QSGW predicts that Hg3BeTe4 [No. 215] has a minimum direct band gap (QSGW) of 1.18 eV.